Simulation summary

- MoZr₄N₂ in I4/mmm, tetragonal: r²SCAN, harmonic r2SCAN first phonon gap ω_top/ω_bottom (no gap = 1) 1.73, r2SCAN-calculated energy of zero-point motion 46.9 meV per atom, entropy of lattice vibrations at 298 K at the r2SCAN level 180.6 J/(mol K)
- Ba₂NiB₂O₆ in C2/m, monoclinic: r²SCAN+U S_vib at 50 K 20 J/(mol K), S_vib at 100 K 65 J/(mol K), S_vib at 200 K 153 J/(mol K), S_vib at 298 K 223 J/(mol K), S_vib at 600 K 375 J/(mol K), S_vib at 1000 K 504 J/(mol K)
- CoLa₂BaS₅ in I4/mcm, tetragonal: r2SCAN isochoric molar heat capacity at 50 K 72.9 J/(mol K), isochoric molar heat capacity at 100 K 144.0 J/(mol K), isochoric molar heat capacity at 200 K 194.4 J/(mol K), isochoric molar heat capacity at 298 K 209.7 J/(mol K), isochoric molar heat capacity at 600 K 220.5 J/(mol K), isochoric molar heat capacity at 1000 K 223.2 J/(mol K)
- GaFe₄Ti₅ in P4/mmm, tetragonal: r2SCAN formation energy relative to the convex hull 26 meV per atom, E_coh per atom 4.77 eV atom⁻¹, Fermi-level density of states 0.55 per eV per atom, γ_bare 12.9 mJ/(mol K²), calculated density 6.35 g cm⁻³
- RhTi₃ in Cmcm, orthorhombic: r2SCAN formation energy relative to the convex hull 32 meV per atom, E_coh per atom 5.34 eV atom⁻¹, Fermi-level density of states 0.62 per eV per atom, γ_bare 5.88 mJ/(mol K²), calculated density 6.52 g cm⁻³
- AuCuSe in Pnma, orthorhombic: PET-MAD, harmonic, on a structure that the potential relaxed and DFT didn't upper-to-lower edge frequency ratio of the lowest phonon band gap (machine-learning potential, 1 if no gap) 1.11, zero-point vibrational energy (ZPVE) from a machine-learning interatomic potential 23.3 meV per atom, MLIP vibrational entropy S_vib at 298 K 129.6 J/(mol K)
- In₄Co₂Fe in I4/mmm, tetragonal: PBEsol+DMFT electronic specific heat coefficient 31.542 mJ/(mol K²)
- NiY₅Te₄ in I4/m, tetragonal: PBEsol+DMFT electronic specific heat coefficient 20.42 mJ/(mol K²)
- Zr₄NaSe₈ in R-3m, rhombohedral: a learned potential, quasi-harmonic to first order, at constant pressure, without any electrons' part, on a structure that the potential relaxed and DFT didn't Cp at 300 K (MLIP) 312 J/(mol K)
- Ni₃Mg₂Si in R-3m, rhombohedral: PBEsol+DMFT electronic specific heat coefficient 6.600 mJ/(mol K²)
- SnNi₂La₂SiAs₂ in P4mm, tetragonal, +0.5% biaxial strain in the (001) plane: PBEsol+DMFT electronic specific heat coefficient 13.424 mJ/(mol K²)
- Mg₂SrBa₃Si₄O₁₄ in Cm, monoclinic: r2SCAN isochoric molar heat capacity at 50 K 82 J/(mol K), isochoric molar heat capacity at 100 K 192 J/(mol K), isochoric molar heat capacity at 200 K 336 J/(mol K), isochoric molar heat capacity at 298 K 422 J/(mol K), isochoric molar heat capacity at 600 K 535 J/(mol K), isochoric molar heat capacity at 1000 K 574 J/(mol K)